formula & symmetry & method & result \\
\hline
monoclinic HfWO₄ (hafnium tungsten oxide) & P2₁ & GGA-PBE & unit cell volume 133.4 Å³; number of formula units Z 2 \\
chalcopyrite ZnSiAs₂ & - & r²SCAN & volume of the conventional unit cell (16 atoms) 343.4 Å³ \\
monoclinic ordered SnS₁.₅Se₀.₅ & Cm & r2SCAN+rVV10 & unit-cell volume (24 atoms) 573.3 Å³ \\
rhombohedral Rb₂InBiI₆ (rubidium indium bismuth iodide) & R3 & r²SCAN & volume of the conventional unit cell (hexagonal axes, 30 atoms) 1461 Å³ \\
Sc3UCo6Ge2 & P3m1 & HSE06 & conventional cell volume (12 atoms) 166.0 Å³ \\
trigonal ordered K₁.₅Na₀.₅SeO₃ & P-3m1 & r²SCAN & cell volume 209.6 Å³; number of atoms in the cell 12 \\
trigonal FeCuC (iron copper carbide) & P-3m1 & r²SCAN & unit cell volume (18 atoms) 201.8 Å³; volume per atom 11.21 Å³ \\
CsInCl3 & Fm-3m & GGA-PBE & unit cell volume (Z = 8) 1394 Å³ \\
monoclinic MgZnSe₂ (magnesium zinc selenide) & Cm & MACE-MPA-0 (machine-learned potential) & cell volume 408.2 Å³; number of formula units Z 4; volume per atom 25.51 Å³ \\
monoclinic Ag2 Hg1 S1 Sn1 Te3 & Cm & r²SCAN & unit cell volume 501.9 Å³; number of atoms in the cell 16; volume per atom 31.37 Å³ \\
rhombohedral intermetallic La₂Ag₅Al & R-3m & GGA-PBE & unit cell volume (hexagonal axes, Z = 3) 548.7 Å³ \\
orthorhombic B1 Ta4 Te1 & Cmcm & GGA-PBE & unit cell volume 431.0 Å³; number of atoms in the cell 24 \\